Calculated properties

Calculations on CrFe2Rh2 (C2/c) with r²SCAN + SOC yield a MAE/V of 0.59 MJ/m³, a magneto-crystalline anisotropy energy E_MCA of 0.081 meV per magnetic atom, a magnetic hardness parameter of 1.29, a theoretical maximum energy product of 89 kJ/m³ and a μ₀M_spin of 0.67 T. With r²SCAN + SOC, we obtain for MoCl3 (P-31c) a MAE/V of 0.19 MJ/m³ and a magneto-crystalline anisotropy energy E_MCA of 0.12 meV per magnetic atom.